First-principles data

According to r2SCAN+rVV10, ordered CsI0.375Br0.625 (space group No. 166) has a ⟨V_Bader⟩(Cs) of 41.6 Å³, a ⟨V_Bader⟩(I) of 62.3 Å³ and a ⟨V_Bader⟩(Br) of 49.7 Å³.